Simulation summary

We ran HSE06, on the structure from r2SCAN+U on lanthanum chromium borate (LaCr<sub>3</sub>(BO<sub>3</sub>)<sub>4</sub>) (R32) and found that its ε<sub>inf</sub> is 3.74.
We ran HSE06 hybrid DFT on SrMn(PO4)2 (C2/m) and found that its ε<sub>inf</sub> is 3.49, its index of refraction is 1.87, its birefringence δ is 0.123, its optical reflectivity at photon energies below E<sub>g</sub> is 0.092 and its α<sub>el</sub> is 15.9 Å³ per formula unit.
We ran PBEsol+U on Mo<sub>2</sub>O<sub>7</sub>Y<sub>2</sub> (I4<sub>1</sub>/a) and found that its ε<sub>inf</sub> is 6.01, its phonon contribution to the static permittivity is 23.4, its index of refraction is 2.45, its birefringence δ is 0.009, its optical reflectivity at photon energies below E<sub>g</sub> is 0.177 and its α<sub>el</sub> is 20.1 Å³ per formula unit.
We ran r2SCAN meta-GGA on LiO<sub>5</sub>TeV (P2<sub>1</sub>2<sub>1</sub>2<sub>1</sub>) and found that its ε<sub>inf</sub> is 4.39, its phonon contribution to the static permittivity is 11.8, its index of refraction is 2.10, its birefringence δ is 0.141, its optical reflectivity at photon energies below E<sub>g</sub> is 0.125 and its α<sub>el</sub> is 13.0 Å³ per formula unit.